Computed values

[r2SCAN] K2CuP4O12 [Cc, #9]: magnetic moment = 1.00 μB per formula unit
[r2SCAN+rVV10] titanium(IV) carbonate [P-3, #147]: magnetic moment = 0.00 μB per formula unit